Simulation summary

Within r2SCAN shifted to the HSE06 gap, Rb2BiMg3F12 (space group R-3m) is found to have a direct contribution to the absorption coefficient at 589 nm of 0.00 per μm.

Within r2SCAN shifted to the HSE06 gap+SOC, cubic Cs$_2$TeAt$_6$ (space group Fm$\bar{3}$m, No. 225) is found to have a direct contribution to the absorption coefficient at 589 nm of 28 per μm and a theoretical maximum power conversion efficiency of a 0.5 μm thick solar cell from direct absorption of 17.7 %.

cubic HfRhBi (space group F$\bar{4}$3m, No. 216) was studied in r2SCAN shifted to the HSE06 gap, where its direct contribution to the absorption coefficient at 589 nm equals 14 per μm and its theoretical maximum power conversion efficiency of a 0.5 μm thick solar cell from direct absorption equals 23.6 %.

RbOsO₃ (space group P6₃/mmc) was studied in r2SCAN shifted to the HSE06 gap, where its direct contribution to the absorption coefficient at 589 nm equals 0.00 per μm and its theoretical maximum power conversion efficiency of a 0.5 μm thick solar cell from direct absorption equals 17.9 %.

Within r2SCAN+U shifted to the HSE06 gap, cubic Ra$_2$NbMoO$_6$ (space group Fm$\bar{3}$m, No. 225) is found to have a direct contribution to the absorption coefficient at 589 nm of 0.041 per μm and a theoretical maximum power conversion efficiency of a 0.5 μm thick solar cell from direct absorption of 6.0 %.

Within r2SCAN shifted to the HSE06 gap, cubic MgV$_4$S$_8$ (space group F$\bar{4}$3m, No. 216) is found to have a direct contribution to the absorption coefficient at 589 nm of 32 per μm and a theoretical maximum power conversion efficiency of a 0.5 μm thick solar cell from direct absorption of 29.7 %.

Within r2SCAN shifted to the HSE06 gap+SOC, Rb2SrPuO6 (space group Fm-3m) is found to have a direct contribution to the absorption coefficient at 589 nm of 0.00 per μm and a theoretical maximum power conversion efficiency of a 0.5 μm thick solar cell from direct absorption of 14.4 %.

Within r2SCAN shifted to the HSE06 gap, cubic SrIrF$_6$ (space group Fm$\bar{3}$m, No. 225) is found to have a direct contribution to the absorption coefficient at 589 nm of 0.034 per μm and a theoretical maximum power conversion efficiency of a 0.5 μm thick solar cell from direct absorption of 0.9 %.

Within r2SCAN shifted to the HSE06 gap, cubic Ra$_2$AmNbO$_6$ (space group Fm$\bar{3}$m, No. 225) is found to have a direct contribution to the absorption coefficient at 589 nm of 0.00 per μm and a theoretical maximum power conversion efficiency of a 0.5 μm thick solar cell from direct absorption of 6.0 %.

Within r2SCAN+rVV10 shifted to the HSE06 gap, galena (PbS) (space group Fm$\bar{3}$m, No. 225) is found to have a direct contribution to the absorption coefficient at 589 nm of 12 per μm and a theoretical maximum power conversion efficiency of a 0.5 μm thick solar cell from direct absorption of 23.3 %.

Within r2SCAN+rVV10 shifted to the HSE06 gap, RbK₂P (space group Fm-3m) is found to have a direct contribution to the absorption coefficient at 589 nm of 3.9 per μm and a theoretical maximum power conversion efficiency of a 0.5 μm thick solar cell from direct absorption of 24.0 %.

Within r2SCAN shifted to the HSE06 gap, pyrite-type OsS$_2$ is found to have a direct contribution to the absorption coefficient at 589 nm of 1.3 per μm and a theoretical maximum power conversion efficiency of a 0.5 μm thick solar cell from direct absorption of 10.2 %.

Within r2SCAN shifted to the HSE06 gap, cubic MgNbRuIn (space group F$\bar{4}$3m, No. 216) is found to have a direct contribution to the absorption coefficient at 589 nm of 96 per μm and a theoretical maximum power conversion efficiency of a 0.5 μm thick solar cell from direct absorption of 19.0 %.